r2SCAN+rVV10 gives CsBaSb (#62) a cell volume V of 567.7 Å³, a number of atoms in the cell of 12 and a volume per atom of 47.31 Å³.

PBEsol gives vacancy-ordered double perovskite cesium hexabromostannate a volume of the conventional unit cell (Z = 4) of 1262 Å³.

MACE-MPA-0 (machine-learned potential) gives Fe2NiSn (P4/mmm) a cell volume V of 55.11 Å³, a number of formula units Z of 1 and a volume per atom of 13.78 Å³.

r2SCAN+rVV10 predicts that CsCu2F5 (#109) has a conventional cell volume of 510.4 Å³ and a number of atoms in the cell of 32.

r2SCAN predicts that Li3Pu2Rh4 (#139) has a cell volume V (18 atoms) of 293.8 Å³.

PBEsol gives TiZr2N (#71) a conventional cell volume of 131.4 Å³, a number of atoms in the cell of 8 and a volume per atom of 16.43 Å³.

r2SCAN predicts that CrO2·H2O (P1) has a unit cell volume (12 atoms) of 114.1 Å³.

r2SCAN+rVV10 predicts that Ba4PdPtBr2 (#10) has a unit cell volume (8 atoms) of 285.2 Å³.

PBEsol predicts that cadmium oxide (#225) has a volume of the conventional unit cell (Z = 4) of 103.2 Å³.

r2SCAN gives FeB-type lanthanum monosilicide a cell volume V (Z = 4) of 206.7 Å³.

HSEsol gives LiMgGeSe3 (#162) a unit cell volume (12 atoms) of 254.8 Å³.

r2SCAN predicts that BaLa2IrO6(O2) (P2/m) has a unit cell volume (Z = 1) of 164.2 Å³.

PBE gives GeSi5 (#156) a cell volume V (Z = 1) of 126.1 Å³.

vdW-DF3-opt2 predicts that Ti2Al (#194) has a volume of the conventional unit cell of 97.51 Å³ and a number of formula units Z of 2.

PBEsol gives AgCu3Zn4 (P4/mmm) a unit cell volume (Z = 1) of 104.5 Å³.

PET-OMAD-S (machine-learned potential) predicts that CsInI2 (#164) has a volume of the unit cell of 186.9 Å³ and a number of formula units Z of 1.